First-principles data

monoclinic VNb3O10 in Pm by PET-OMAD-S+D3(BJ) (machine-learned potential) => unit cell volume 163.4 Å³, number of atoms in the cell 14
orthorhombic La3SiN in Pnma by r²SCAN => unit cell volume 505.4 Å³, number of atoms in the cell 20
Sc3CuAl3Si2 in P-62m by r²SCAN => unit cell volume 150.5 Å³, number of atoms in the cell 9
cubic PbAg2 in Fm-3m by GGA-PBE => unit cell volume (Z = 4) 310.2 Å³